formula, symmetry, theory, remark, maximum zone-center phonon frequency (no LO-TO splitting) [cm^-1]
KHo(CO₃)₂, C2/c, DFT (r2SCAN), without LO-TO splitting, 1537